Computed values

Calculations on a (0001)-oriented surface of Bi3In3Na2 (#156) with DFT-r2SCAN yield a surface energy γ of 0.3 J/m². With DFT-r2SCAN, we obtain for the (0001) surface of YPt2B (P6222) a surface energy γ of 1.8 J/m². Calculations on V3O7 (#59) with r2SCAN+U+rVV10 yield a constant-volume specific heat capacity at 298 K of 0.665 J g⁻¹ K⁻¹. With r2SCAN+rVV10, we obtain for BiGa2As (#122) a bulk elastic modulus of 57 GPa.